Calculated properties

Calculations on CdSn3Te4 (P4/mmm) with r2SCAN+SOC yield an average volume per atom of 31.2 Å³ per atom. With r2SCAN+rVV10, we obtain for MgB4O7 (Ama2) an average volume per atom of 7.6 Å³ per atom. With r²SCAN, we obtain for Sc3PtAl3Sn2 (P-62m) an average volume per atom of 19.6 Å³ per atom. Calculations on CoTa2O7 (C2/m) with HSE06+D3 yield an average volume per atom of 12.4 Å³ per atom. Calculations on Pt8Au (Immm) with r²SCAN yield an average volume per atom of 15.5 Å³ per atom. With r²SCAN, we obtain for Zr3O3N2 (P-1) an average volume per atom of 14.3 Å³ per atom. With Stillinger-Weber (force field), we obtain for Cd3HgS2Se2 (R3m) an average volume per atom of 26.3 Å³ per atom. Calculations on Ga3Al2AsSb4 (Imm2) (-1.5% uniaxial strain along [010]) with GGA-PBEsol yield an average volume per atom of 27.3 Å³ per atom.